DFT results

## LiAgF2 in R-3m
MACE-MPA-0 (machine-learned potential) results
unit cell volume (hexagonal axes): 152.0 Å³
number of atoms in the cell: 12